DFT results

Q: What does r²SCAN give for Ba2Zn2(PO4)2(TeO3) in P21/c?
A: The formation energy per atom is -2.42 eV per atom.

Q: What does r²SCAN give for LaMg4Ni in Pmma?
A: The formation energy per atom is -0.14 eV per atom.

Task: estimate the r²SCAN result for TiCuSi in Pnma.
Answer: formation energy per atom -0.57 eV per atom

Task: estimate the r²SCAN result for MnVTe3 in P-31c.
Answer: formation energy per atom -0.50 eV per atom

Task: estimate the r²SCAN result for K3InSi2O7 in P6_3/mmc.
Answer: formation energy per atom -2.50 eV per atom

Q: What does HSE give for CoPt2Cu2 in R3m (remark: doubtful: it includes the strain energy of another functional's geometry)?
A: The formation energy per atom is -0.17 eV per atom.

Q: What does WC give for YMoN3 in Ama2 (remark: doubtful: it includes the strain energy of another functional's geometry)?
A: The formation energy per atom is -0.98 eV per atom.

Task: estimate the r2SCAN+U result for clinopyroxene ZnSiO3 (spin polarisation off).
Answer: formation energy per atom -2.55 eV per atom
In experiments on ZnSiO3 (monoclinic, C2/c), the formation enthalpy is -1262 kJ/mol (298 K).

Q: What does r²SCAN give for La2Rh3CuSi4 in P-4m2?
A: The formation energy per atom is -0.91 eV per atom.

Task: estimate the r²SCAN result for Y2Co3Al in P6_3/mmc.
Answer: formation energy per atom -0.22 eV per atom

Task: estimate the r²SCAN result for Ag7Al3 in Pm.
Answer: formation energy per atom -0.02 eV per atom

Q: What does r2SCAN-L give for AgSn in P4/nmm (remark: doubtful: it relaxed to a cell whose proportions differ from the given one's by over 8%)?
A: The formation energy per atom is 0.12 eV per atom.

Task: estimate the r²SCAN result for Cd2Zn2STe3 in R3m.
Answer: formation energy per atom -0.55 eV per atom

Q: What does BEEF-vdW give for ZrIrSn in P-62c?
A: The formation energy per atom is -0.71 eV per atom.

Q: What does r²SCAN give for NdMn4Al8 in I4/mmm?
A: The formation energy per atom is -0.35 eV per atom.

Task: estimate the r2SCAN-L result for BaSiSe3 in C2/m.
Answer: formation energy per atom -1.25 eV per atom

Q: What does r²SCAN give for Co5Ni6Pd in Cmmm?
A: The formation energy per atom is 0.01 eV per atom.

Task: estimate the r²SCAN result for chalcopyrite GaAlN2.
Answer: formation energy per atom -1.13 eV per atom

Task: estimate the r²SCAN result for a chemically disordered alloy of Cr1.25Ta3.75Si3 in I4/mcm.
Answer: formation energy per atom -0.47 eV per atom

Task: estimate the GGA-PBEsol result for Pt2Pb3Se3Te2 in R-3m.
Answer: formation energy per atom -0.19 eV per atom

Task: estimate the r2SCAN+rVV10 result for Sr3TiO5 in I4/mcm.
Answer: formation energy per atom -3.26 eV per atom

Q: What does r²SCAN give for DyGa3 in Pm-3m?
A: The formation energy per atom is -0.56 eV per atom.

Q: What does r²SCAN give for LaO3 in Cmcm?
A: The formation energy per atom is -2.28 eV per atom.

Task: estimate the r2SCAN+U result for FeMoO4 in P2/c.
Answer: formation energy per atom -1.85 eV per atom
In experiments on FeMoO4 (phase not stated), the formation enthalpy is -1075 kJ/mol (298 K).

Q: What does r²SCAN give for GdRhZn in Pnma?
A: The formation energy per atom is -0.71 eV per atom.

Task: estimate the r²SCAN result for Ce2PdIn8 in P4/mmm.
Answer: formation energy per atom -0.56 eV per atom

Q: What does vdW-DF3-opt2 give for Pt4ZnGe2 in P4/mmm (remark: doubtful: it includes the strain energy of another functional's geometry)?
A: The formation energy per atom is -0.30 eV per atom.

Task: estimate the OFR2 result for SrGaSi in I41md (remark: doubtful: it includes the strain energy of another functional's geometry).
Answer: formation energy per atom -0.49 eV per atom

Task: estimate the r2SCAN+rVV10 result for MnNpSe4 in P2/m.
Answer: formation energy per atom -1.03 eV per atom

Q: What does HSE give for Ta2W3Mo2 in R-3m?
A: The formation energy per atom is -0.14 eV per atom.

Task: estimate the r²SCAN result for NaSn4(PO4)3 in R3c.
Answer: formation energy per atom -2.07 eV per atom

Q: What does HSE give for NiZnAl in P4_2/mmc?
A: The formation energy per atom is -0.35 eV per atom.